MgSiAsP [#24], electron carriers
functional: r2SCAN + SOC
Seebeck coefficient α for a doping density of 1e+18/cm³ at 600 K: -471 uV/K
Seebeck coefficient α for a doping density of 1e+19/cm³ at 600 K: -280 uV/K
Seebeck coefficient α for a doping density of 1e+20/cm³ at 600 K: -137 uV/K

Au(111)/CaSe(100), lattice match 2
functional: r2SCAN+rVV10
remark: this method failed a lab check: work of separation
work of separation per unit area: 0.883 J/m^2

RaSr3Pd2O4F4 [P4mm]
functional: r2SCAN
orbital-resolved DOS at EF for Ra 6d (eV⁻¹ per Ra atom): 0.015
orbital-resolved DOS at EF for Sr 4d (eV⁻¹ per Sr atom): 0.024
orbital-resolved DOS at EF for Pd 4d (eV⁻¹ per Pd atom): 0.80
orbital-resolved DOS at EF for O 2p (eV⁻¹ per O atom): 0.34
orbital-resolved DOS at EF for F 2p (eV⁻¹ per F atom): 0.003

InTe (indium(II) telluride) [#221]
functional: r2SCAN+rVV10
bare conduction-electron plasma energy Ep: 6.51 eV
lowest plasmon energy: 14.13 eV
plasmonic quality factor −ε1/ε2 at 633 nm: 0.06
solar-weighted absorptance of an optically thick sample: 42 %
T_vis of a 10 nm film: 45 %
average imaginary part of the interband relative permittivity (800–2500 nm): 8.9